Simulation summary

Pr₂O₂(CN₂) in P3̄m1 was studied in DFT (r2SCAN), where its formation energy equals -2.2 eV per atom.